Computed values

Task: estimate the DFT-HSE06 result for the (110) surface of CdIn2SiAs4 (I-42m) (ending in As over 2 In, from the bulk band edges).
Answer: surface ionization potential 5.28 eV

Task: estimate the DFT-r2SCAN result for CaHfRh (P4/nmm).
Answer: N(EF) with SOC 0.99 per eV per atom and cohesive energy per atom with spin-orbit coupling (SOC) 5.00 eV/atom